First-principles data

ZnIr2Hf3 [P4/mmm] by r2SCAN meta-GGA → L* 78, CIELAB a* (+ red, − green) -1, CIELAB b* (+ yellow, − blue) 10, CIELAB chroma 10
Mo5As4 [I4/m], Mo migration by the interstitial mechanism, path: the easiest that leads in all three directions by r²SCAN on a learned potential's paths → migration energy for three-dimensional diffusion 3.77 eV
ZnAs [Pbca] by r2SCAN meta-GGA → energy offset between the first and second valence bands 0.00 eV
Zn2Cs [Imma] by r²SCAN+SOC (remark: doubtful: it includes the strain energy of another functional's geometry) → formation energy per atom 0.12 eV atom⁻¹
In2TeS [Pmn21], +1% uniaxial strain along [001] by DFT-LDA (remark: doubtful: it relaxed to a cell whose proportions differ from the given one's by over 8%) → volume per atom 26.7 Å³ per atom
Au3AgBa2As4 [P-4m2] by r2SCAN meta-GGA → K0 74 GPa
Ti4Fe3CaO12 [Im-3] by r²SCAN+U → convex hull distance ΔE_hull 29 meV atom⁻¹, crystal density 4.69 g/cc
HgPbAg2Br6 [R3] by r²SCAN+rVV10 → centroid of the occupied Hg 5d PDOS (E_VBM = 0) -6.43 eV, per-atom electron population of the occupied Br(4p) states 5.5, centroid of the occupied Br 4p PDOS (E_VBM = 0) -2.53 eV